DFT results

At the r2SCAN level, tetragonal holmium cobalt boride HoCo2B2 (I4/mmm) shows a mean interband ε2 from 800 to 2500 nm of 23.
At the r2SCAN+U level, monoclinic lithium copper oxide LiCu3O4 (C2/m) shows a largest altermagnetic splitting of 0.47 eV, a mean altermagnetic splitting of 0.068 eV and a lead of the best altermagnetic order over the best other of 0.0 meV per magnetic atom.
At the r2SCAN+rVV10 level, tetragonal yttrium bismuth oxide Y2BiO2 (I4/mmm) shows an elongation of the equilibrium shape of 1, a flatness of the equilibrium shape of 1.05, a share of the equilibrium shape on its main form of face of 39 %, a mean surface energy of the equilibrium shape of 1.045 J/m², a formation energy of a 5 nm particle of -2.821 eV per atom and a sphericity of the equilibrium shape of 0.92.
At the r2SCAN level, orthorhombic nickel palladium antimonide NiPd14Sb (Amm2) shows a plasma frequency of 3.19 eV, a rms Fermi velocity of 2.32 ×10⁵ m/s, a resistivity times mean free path of 13.8 ×10⁻¹⁶ Ω m², a lowest plasma frequency of 2.55 eV, a highest plasma frequency of 3.64 eV and a resistivity times mean free path along best axis of 10.5 ×10⁻¹⁶ Ω m².
At the r2SCAN level, cubic intermetallic ZrFe4Rh (F-43m) shows a volume of 14 Å³/atom.
At the r2SCAN level, cubic intermetallic YMgPtCu (F-43m) shows a colour CIELAB (L*) of 79, a colour CIELAB (a*) of 0.00, a colour CIELAB (b*) of 25 and a colour CIELAB (C*) of 25.
According to r2SCAN, PtAsO4 (I41md) (remark: metallic, and in good metals electrons carry most of the heat) has a bulk over shear modulus of 2.96, a longitudinal sound speed of 5.86 km/s, a transverse sound speed of 2.83 km/s, a mean sound speed of 3.18 km/s, a Debye temperature of 428 K and a minimum lattice thermal conductivity of 1.3 W/(m K).
At the r2SCAN level, tetragonal barium gold zinc germanide BaAuZnGe2 (I-4m2) shows a quadrupole coupling size (Zn) of 7.59 MHz, a highest NQR line (Zn) of 2.28 MHz, a field gradient Vzz (Ge) of 5.78 ×10²¹ V/m², a field gradient's asymmetry (Ge) of 0.54, a quadrupole coupling size (Ge) of 27.4 MHz and a highest NQR line (Ge) of 4.45 MHz.
At the r2SCAN+rVV10 level, Rb3NaTh2S6 (C2/m) shows an electron mass (at 5° from a) of 0.85 m_e, an electron mass (along b) of 0.93 m_e and an electron mass (at 5° from the normal to the ab plane) of 1.0 m_e.
At the r2SCAN+rVV10 with HSE06 band edges level, an orthorhombic BaSiO3(001)/cubic ZnSe(100) heterostructure shows a valence offset (film less substrate) of -2.70 eV and a conduction offset (film less substrate) of 1.41 eV.
According to r2SCAN+rVV10, the (0001) surface of HoSbTe3 (R-3m) has a surface energy of 0.1 J/m2.
At the r2SCAN level, tetragonal intermetallic TiRh5In4 (P4/mmm) shows a states at the Fermi level per eV per atom of its element (Ti 3d) of 0.61, a states at the Fermi level per eV per atom of its element (Rh 4d) of 0.57, a states at the Fermi level per eV per atom of its element (In 5s) of 0.022 and a states at the Fermi level per eV per atom of its element (In 5p) of 0.21.
According to r2SCAN, the (10-10) trigonal strontium aluminum silicide SrAl2Si2 surface (P-3m1) (Sr-terminated, with AlSi beneath and, on the other side, AlSi-terminated, with AlSi beneath) has a mean surface energy of 1.12 J/m² and a mean tensile surface stress averaged over directions of 0.6 N/m.
According to PBEsol, tetragonal intermetallic Np2Pt2In (P4/mbm) (remark: not the ground state) has a lattice constant a of 7.630 Å, a lattice constant c of 3.653 Å, a density of 15.29 g/cm³ and a mean distance to the nearest neighbour of 2.845 Å.
At the r2SCAN level, Bi3O3S (R-3) shows a net moment of 0.0 μB/atom.
According to LDA (VWN), NaCaP (F-43m) has a calculated band gap of 1.8 eV.
According to r2SCAN, monoclinic barium rhodium bismuth antimonide BaRh2BiSb (P21/m) has a resistivity times mean free path along worst axis of 55.5 ×10⁻¹⁶ Ω m².
At the r2SCAN with HSE06 band edges level, N_O in tetragonal NbLaNaKO5 (P4/nmm) (2c (0.25, 0.25, 0.97)) shows a zero phonon line (electron capture at charge 0) of 3.24 eV, a relaxation energy (electron capture at charge 0) of 1.11 eV, a mean phonon energy (electron capture at charge 0) of 68 meV, a lower bound on the Huang Rhys factor (electron capture at charge 0) of 16.4, a classical barrier to nonradiative capture (electron capture at charge 0) of 1.02 eV and an emission peak if radiative (electron capture at charge 0) of 2.13 eV.
According to r2SCAN+rVV10, tetragonal Hg4TeSe2S (I-42m) has an electrons per atom (filled shells, Se 4p) of 5.0, a band centre from the Fermi level (filled shells, Se 4p) of -2.66 eV, an electrons per atom (filled shells, S 3p) of 5.0 and a band centre from the Fermi level (filled shells, S 3p) of -3.09 eV.
At the r2SCAN level, tetragonal sodium silver aluminum silicide Na2AgAl4Si2 (I4/mmm) (spin-orbit: if heavy) shows a resistivity at 300 K of a square wire 8 nm wide in r2SCAN, with any correction for spin-orbit coupling of 32.1 μΩ cm.
According to r2SCAN, hexagonal intermetallic Y3NiIn2Ga3 (P-62m) (remark: metallic, and in good metals electrons carry most of the heat) has a bulk over shear modulus of 1.76, a longitudinal sound speed of 4.45 km/s, a transverse sound speed of 2.53 km/s, a mean sound speed of 2.81 km/s, a Debye temperature of 302 K and a minimum lattice thermal conductivity of 0.69 W/(m K).
According to HSE06, Al_i in magnesium aluminate spinel (Fd-3m) (remark: further charges may be stable) has a transition level above valence band (+1/0) of 7.09 eV and a transition level below conduction band (+1/0) of 0.09 eV.
According to r2SCAN and r2SCAN+rVV10, tetragonal magnesium cadmium telluride MgCdTe2 (I-42d) has a static permittivity of 9.
According to r2SCAN+rVV10, monoclinic C14H18BrNOS (P21) has an energy above hull of 180 meV/atom, a cohesive energy of 4.62 eV/atom and a density of 1.53 g/cm³.